DFT results

When BeAu2F4 in No. 121 is calculated with DFT-PBEsol, the unit cell volume (14 atoms) is 201.7 Å³ and the volume per atom is 14.41 Å³.